Calculated properties

r2SCAN predicts that La2AuGa (space group Amm2) has a cell volume of 223.8 Å³ and a number of formula units Z of 2.

r2SCAN gives m-hafnium dioxide a volume of the unit cell of 136.6 Å³ and a number of formula units Z of 4.

r2SCAN gives Pd3IrTe4 (space group P-3m1) a cell volume V of 171.9 Å³ and a number of formula units Z of 1.

r2SCAN predicts that Mn5Pd6Al (space group Immm) has a cell volume V (24 atoms) of 352.3 Å³.

r2SCAN gives CoAgGe (space group Pnma) a conventional cell volume (Z = 4) of 172.7 Å³.

PBE predicts that Cd5STe4 (space group R3m) has a cell volume (hexagonal axes) of 1021 Å³, a number of formula units Z of 3 and a volume per atom of 34.05 Å³.

r2SCAN gives ZnAlPS (space group R3m) a unit cell volume (hexagonal axes, Z = 3) of 240.5 Å³.

r2SCAN gives Cs2SrV2O7 (space group R-3m) a cell volume (hexagonal axes) of 782.6 Å³ and a number of atoms in the cell of 36.

r²SCAN+D4 predicts that La2SbI2 (space group P-3m1) has a volume of the unit cell (5 atoms) of 199.8 Å³.

HSE06 predicts that BeMgZn2Te4 (space group P-42m) has a unit cell volume of 226.3 Å³ and a number of formula units Z of 1.

PET-OMAD-S (machine-learned potential) predicts that HfTiVN3 (space group P-3m1) has a cell volume V (Z = 2) of 116.4 Å³.

SevenNet-l3i5 (machine-learned potential) gives KYO2 (space group P63/mmc) a volume of the unit cell (8 atoms) of 132.3 Å³ and a volume per atom of 16.54 Å³.

r2SCAN predicts that triberyllium diphosphide (space group P63/mmc) has a unit cell volume of 136.6 Å³ and a number of formula units Z of 2.

vdW-DF3-opt2 predicts that rhombohedral bismuth iodide has a unit-cell volume (hexagonal axes, Z = 6) of 1012 Å³.

vdW-DF3-opt2 predicts that Ti2Au2C (space group R-3m) has a unit cell volume (hexagonal axes) of 218.6 Å³ and a number of atoms in the cell of 15.

r2SCAN gives cubic barium difluoride (space group Fm-3m) a cell volume V (12 atoms) of 239.8 Å³.

r2SCAN predicts that Rb4H4TeSSe2 (space group Cm) has a unit-cell volume of 725.9 Å³ and a number of formula units Z of 2.

r2SCAN predicts that Ba2Y2O5 (space group C2/m) has a unit cell volume (18 atoms) of 312.7 Å³.

PBEsol gives AlB2-type MgB2 (space group P6/mmm) a cell volume of 28.41 Å³ and a number of formula units Z of 1.

PBEsol predicts that V4SnTe8 (space group F-43m) has a unit cell volume (Z = 4) of 1317 Å³.

revPBE+D3 gives Na2Be4(B2O5)(BO3)2 (space group P1) a conventional cell volume (168 atoms) of 1616 Å³.

PBEsol predicts that InGa2Sb3As2P4 (space group P1) has a unit cell volume (12 atoms) of 284.0 Å³.

PBEsol gives LaAlTe3 (space group I-4m2) a unit cell volume of 361.0 Å³, a number of atoms in the cell of 10 and a volume per atom of 36.10 Å³.

r²SCAN+D4 gives BiThO3(IO3) (space group Pbca) a cell volume of 1061 Å³ and a number of atoms in the cell of 72.